Calculated properties

We ran rVV10 on C5H6N2O5 (space group P-1) (at 1 GPa) and found that its longest distance from N to its first shell of neighbours is 1.045 Å and its change in volume is -5.495 %.